{"compound": "Ba₃P₄Zn₂", "space_group": "C2/m", "method": "r2SCAN+rVV10", "vibrational entropy (50 K) [J/(mol K)]": 40.5, "vibrational entropy (100 K) [J/(mol K)]": 119.7, "vibrational entropy (200 K) [J/(mol K)]": 242.1, "vibrational entropy (298 K) [J/(mol K)]": 324.0, "vibrational entropy (600 K) [J/(mol K)]": 475.2, "vibrational entropy (1000 K) [J/(mol K)]": 589.5}
{"compound": "CaF₂Sr", "space_group": "R3̄m", "method": "r²SCAN", "vibrational entropy (50 K) [J/(mol K)]": 10.8, "vibrational entropy (100 K) [J/(mol K)]": 39.2, "vibrational entropy (200 K) [J/(mol K)]": 89.6, "vibrational entropy (298 K) [J/(mol K)]": 125.2, "vibrational entropy (600 K) [J/(mol K)]": 192.4, "vibrational entropy (1000 K) [J/(mol K)]": 242.8}
{"compound": "SrCo2Ge2", "space_group": "I4/mmm", "method": "r²SCAN", "vibrational entropy (50 K) [J/(mol K)]": 14.5, "vibrational entropy (100 K) [J/(mol K)]": 53.0, "vibrational entropy (200 K) [J/(mol K)]": 118.5, "vibrational entropy (298 K) [J/(mol K)]": 164.0, "vibrational entropy (600 K) [J/(mol K)]": 248.0, "vibrational entropy (1000 K) [J/(mol K)]": 311.0}
{"compound": "Al₄O₉Sr₃", "space_group": "P1̄", "method": "r²SCAN", "vibrational entropy (50 K) [J/(mol K)]": 21, "vibrational entropy (100 K) [J/(mol K)]": 78, "vibrational entropy (200 K) [J/(mol K)]": 197, "vibrational entropy (298 K) [J/(mol K)]": 299, "vibrational entropy (600 K) [J/(mol K)]": 528, "vibrational entropy (1000 K) [J/(mol K)]": 720}
{"compound": "AgBHg₂Se₄", "space_group": "I4̄", "method": "r2SCAN+rVV10", "vibrational entropy (50 K) [J/(mol K)]": 84.0, "vibrational entropy (100 K) [J/(mol K)]": 160.8, "vibrational entropy (200 K) [J/(mol K)]": 267.2, "vibrational entropy (298 K) [J/(mol K)]": 338.4, "vibrational entropy (600 K) [J/(mol K)]": 471.2, "vibrational entropy (1000 K) [J/(mol K)]": 572.0}
{"compound": "UH₁₂C₈O₆", "space_group": "P1̄", "method": "r2SCAN+rVV10", "vibrational entropy (50 K) [J/(mol K)]": 30, "vibrational entropy (100 K) [J/(mol K)]": 92, "vibrational entropy (200 K) [J/(mol K)]": 202, "vibrational entropy (298 K) [J/(mol K)]": 294, "vibrational entropy (600 K) [J/(mol K)]": 529, "vibrational entropy (1000 K) [J/(mol K)]": 772}
{"compound": "Cl₅Mn₂Rb", "space_group": "Cmcm", "method": "r2SCAN+U+rVV10", "vibrational entropy (50 K) [J/(mol K)]": 40.8, "vibrational entropy (100 K) [J/(mol K)]": 115.2, "vibrational entropy (200 K) [J/(mol K)]": 227.2, "vibrational entropy (298 K) [J/(mol K)]": 301.6, "vibrational entropy (600 K) [J/(mol K)]": 437.6, "vibrational entropy (1000 K) [J/(mol K)]": 538.4}
{"compound": "CaLa₄O₁₃Si₃", "space_group": "P6₃", "method": "r²SCAN", "vibrational entropy (50 K) [J/(mol K)]": 29, "vibrational entropy (100 K) [J/(mol K)]": 113, "vibrational entropy (200 K) [J/(mol K)]": 281, "vibrational entropy (298 K) [J/(mol K)]": 420, "vibrational entropy (600 K) [J/(mol K)]": 722, "vibrational entropy (1000 K) [J/(mol K)]": 974}